Calculated properties

DFT (LDA) predicts that ScTe (scandium monotelluride) (space group Fm-3m) has a conventional cell volume of 190.6 Å³ and a number of atoms in the cell of 8.
DFT-r2SCAN gives RuCo3 (space group P-6m2) (remark: doubtful) a conventional cell volume of 46.34 Å³ and a number of atoms in the cell of 4.
DFT-r2SCAN gives Y5CN4 (space group R-3m) a conventional cell volume (hexagonal axes, 30 atoms) of 451.5 Å³ and a volume per atom of 15.05 Å³.
PET-OMat-S (machine-learned potential) gives NiAs-type CrTe (space group P63/mmc) a conventional cell volume of 93.15 Å³ and a number of atoms in the cell of 4.
DFT-r2SCAN gives ScHf2Pt3 (space group P4/mmm) a conventional cell volume of 109.4 Å³ and a number of formula units Z of 1.
DFT-r2SCAN gives Cs3AuSi4 (space group Pmmn) a conventional cell volume (16 atoms) of 567.4 Å³ and a volume per atom of 35.46 Å³.
DFT (LDA) gives NiTeS (space group P3m1) a conventional cell volume (Z = 1) of 52.80 Å³ and a volume per atom of 17.60 Å³.
DFT-r2SCAN predicts that Sc5TaN6 (space group C2/m) has a conventional cell volume (Z = 2) of 266.6 Å³.
DFT-r2SCAN gives CrW5Os2S8 (space group P1) a conventional cell volume (Z = 1) of 252.1 Å³.
DFT-HSE06 predicts that GaSiP (space group Cm) has a conventional cell volume (12 atoms) of 243.6 Å³.
r2SCAN+SOC gives HfTi3N2 (space group Imma) a conventional cell volume of 313.5 Å³ and a number of atoms in the cell of 24.
DFT (LDA) predicts that MoSi2-type Ti2Pd has a conventional cell volume (6 atoms) of 90.58 Å³.
DFT-PBEsol gives CaGaH5 (space group P21) a conventional cell volume of 141.1 Å³ and a number of atoms in the cell of 14.
PET-OMat-S+D3(BJ) (machine-learned potential) predicts that Ga4Al2In2TeSe3S4 (space group Cm) has a conventional cell volume of 789.8 Å³ and a number of formula units Z of 2.
MACE-MPA-0 (machine-learned potential) gives MnB2 (manganese diboride) (space group P6/mmm) (remark: not the ground state) a conventional cell volume of 21.43 Å³, a number of formula units Z of 1 and a volume per atom of 7.145 Å³.
DFT-r2SCAN predicts that La8Pd2Se2S3O (space group C2/m) has a conventional cell volume of 829.3 Å³ and a number of formula units Z of 2.
DFT-PBEsol predicts that BaLa2O2 (space group I4/mmm) has a conventional cell volume (Z = 2) of 324.8 Å³.
DFT-r2SCAN predicts that Cu2MgSiS4 (space group Pmn21) has a conventional cell volume (16 atoms) of 297.4 Å³.
DFT-r2SCAN gives Rb2HfF6 (rubidium hexafluorohafnate(IV)) (space group C2/c) a conventional cell volume of 563.4 Å³ and a number of formula units Z of 4.
DFT-HSE06 predicts that CsLiMgO2 (space group C2/m) has a conventional cell volume of 308.0 Å³, a number of atoms in the cell of 20 and a volume per atom of 15.40 Å³.
DFT-HSE06 predicts that LaRu2Zn2C (space group P4/mmm) has a conventional cell volume of 94.53 Å³ and a number of formula units Z of 1.
DFT-r2SCAN predicts that TaVW (space group Imma) has a conventional cell volume of 193.0 Å³, a number of atoms in the cell of 12 and a volume per atom of 16.08 Å³.
SevenNet-0 (machine-learned potential) gives Cd4SSe3 (space group Pmmm) a conventional cell volume of 184.8 Å³, a number of formula units Z of 1 and a volume per atom of 23.10 Å³.
r2SCAN+rVV10 predicts that Sr3GeI8 (space group C222) has a conventional cell volume (24 atoms) of 1073 Å³.